{"formula": "MgZn2S3", "sg": "Cmc21", "xc": "DFT-HSE06", "conventional cell volume [Å³]": 500.6, "number of formula units Z": 4}
{"formula": "Ni3Hf2S2", "sg": "R-3m", "xc": "PET-OMat-S (machine-learned potential)", "unit cell volume (hexagonal axes, Z = 3) [Å³]": 309.5}
{"formula": "BaCa2Cu2Ga2", "sg": "R-3m", "xc": "DFT-r2SCAN", "cell volume (hexagonal axes, Z = 3) [Å³]": 563.0}
{"formula": "trigonal MoNbCSn", "sg": "P-3m1, no. 164", "xc": "PET-MAD-S 1.6 (machine-learned potential)", "unit cell volume [Å³]": 122.4, "number of atoms in the cell": 8}
{"formula": "tetragonal YIn2AlN4", "sg": "I4/mmm, no. 139", "xc": "DFT-PBE", "volume of the unit cell [Å³]": 200.3, "number of formula units Z": 2}
{"formula": "hexagonal CeNiSi", "sg": "P63/mmc, no. 194", "xc": "r2SCAN+rVV10", "cell volume [Å³]": 110.5, "number of formula units Z": 2}
{"formula": "Nb6PtAu", "sg": "Pm-3", "xc": "DFT-PBEsol", "volume of the conventional unit cell [Å³]": 137.5, "number of atoms in the cell": 8}
{"formula": "tetragonal Ti2TaO6", "sg": "P42/mnm, no. 136", "xc": "DFT-r2SCAN", "conventional cell volume (Z = 2) [Å³]": 197.6}
{"formula": "tetragonal YPd2In7", "sg": "I4/mmm, no. 139", "xc": "DFT-r2SCAN", "volume of the unit cell [Å³]": 456.4, "number of formula units Z": 2, "volume per atom [Å³]": 22.82}
{"formula": "TaNbSe2Te2", "sg": "P3m1", "xc": "r2SCAN+D3(BJ)", "conventional cell volume (6 atoms) [Å³]": 148.4}
{"formula": "monoclinic Ba6Bi3IBr2", "sg": "C2/m, no. 12", "xc": "DFT-r2SCAN", "cell volume V (24 atoms) [Å³]": 1081}
{"formula": "triclinic GdMo16O44", "sg": "P1, no. 1", "xc": "r2SCAN+U", "cell volume [Å³]": 955.3, "number of formula units Z": 1, "volume per atom [Å³]": 15.66}
{"formula": "tetragonal Mg2YCP", "sg": "P4mm, no. 99", "xc": "DFT-PBEsol", "unit cell volume [Å³]": 88.65, "number of formula units Z": 1}
{"formula": "hexagonal Ca4ZnAl2Si3Te2", "sg": "P63/mmc, no. 194", "xc": "DFT-HSE06", "unit-cell volume [Å³]": 591.8, "number of formula units Z": 2}
{"formula": "Ti4C3Bi", "sg": "R-3m", "xc": "GFN1-xTB (tight binding)", "unit cell volume (hexagonal axes) [Å³]": 295.6, "number of formula units Z": 3, "volume per atom [Å³]": 12.32}
{"formula": "trigonal ordered In0.5Al0.5Sb0.5As0.5", "sg": "P3m1, no. 156", "xc": "r2SCAN+D3(BJ)-ATM", "cell volume [Å³]": 114.2, "number of atoms in the cell": 4}
{"formula": "tetragonal YTeF", "sg": "P4/nmm, no. 129", "xc": "DFT-r2SCAN", "volume of the unit cell [Å³]": 150.1, "number of atoms in the cell": 6}
{"formula": "tetragonal AgMg2GaS4", "sg": "I-42m, no. 121", "xc": "DFT-HSE06", "cell volume (Z = 2) [Å³]": 354.7}
{"formula": "monoclinic Ti2Mo5", "sg": "C2/m, no. 12", "xc": "DFT-PBEsol", "unit cell volume (Z = 2) [Å³]": 214.1}
{"formula": "rhombohedral Ti4C3", "sg": "R3m, no. 160", "xc": "DFT-PBE", "unit cell volume (hexagonal axes) [Å³]": 244.9, "number of atoms in the cell": 21}
{"formula": "tetragonal HfTiTaPd", "sg": "P4mm, no. 99", "xc": "MACE-MPA-0 (machine-learned potential)", "unit cell volume [Å³]": 71.33, "number of atoms in the cell": 4, "volume per atom [Å³]": 17.83}
{"formula": "monoclinic CuAgGa2S3Te", "sg": "Cm, no. 8", "xc": "DFT-r2SCAN", "remark": "doubtful: two programs disagree under PBEsol", "volume of the conventional unit cell (16 atoms) [Å³]": 349.9}
{"formula": "tetragonal Ba4SiP", "sg": "P4/mmm, no. 123", "xc": "DFT-PBEsol", "conventional cell volume (6 atoms) [Å³]": 227.5}
{"formula": "tetragonal MgMn2O4", "xc": "DFT-r2SCAN", "volume of the unit cell (28 atoms) [Å³]": 303.8}
{"formula": "Pb3Zn2S3Se2", "sg": "Cm", "xc": "PET-OMat-S (machine-learned potential)", "unit-cell volume [Å³]": 563.0, "number of atoms in the cell": 20}
{"formula": "tetragonal Ti3RhN", "sg": "P4/mmm, no. 123", "xc": "DFT-r2SCAN", "unit cell volume (5 atoms) [Å³]": 65.80, "volume per atom [Å³]": 13.16}
{"formula": "tetragonal K3MnF5", "sg": "P4/mbm, no. 127", "xc": "PBE+U", "cell volume V (18 atoms) [Å³]": 335.9}
{"formula": "Ga3TaSi2N4", "sg": "P-6m2", "xc": "r2SCAN+rVV10", "unit-cell volume [Å³]": 132.3, "number of atoms in the cell": 10}
{"formula": "Li3Ga4AsTe6", "sg": "R3", "xc": "DFT-r2SCAN", "cell volume (hexagonal axes) [Å³]": 1194, "number of atoms in the cell": 42}
{"formula": "AgCuCl2", "sg": "R3m", "xc": "DFT-PBEsol", "unit cell volume (hexagonal axes) [Å³]": 260.6, "number of atoms in the cell": 12}
{"formula": "monoclinic CoCuNi2", "sg": "P2/m, no. 10", "xc": "DFT-HSE06", "remark": "doubtful: the cell isn't fully relaxed", "cell volume [Å³]": 94.27, "number of formula units Z": 2, "volume per atom [Å³]": 11.78}
{"formula": "rhombohedral RbScS2", "sg": "R-3m, no. 166", "xc": "r2SCAN+rVV10", "unit cell volume (hexagonal axes, Z = 3) [Å³]": 287.8}